Simulation summary

| Crystal | Symmetry | Method | Result |
|---|---|---|---|
| GaAlNP | Pmn21, No. 31 | DFT (PBEsol) | cell volume V (Z = 2) 121.2 Å³ |
| zinc blende BeTe | - | MACE-MPA-0 (machine-learned potential) | cell volume V 185.4 Å³; number of formula units Z 4 |
| Fe3CrO6 | R-3, No. 148 | DFT (r2SCAN) | cell volume V (hexagonal axes, Z = 6) 594.0 Å³ |
| Zn3GaRhO6 | R3m, No. 160 | DFT (r2SCAN) | cell volume V (hexagonal axes, 33 atoms) 369.3 Å³ |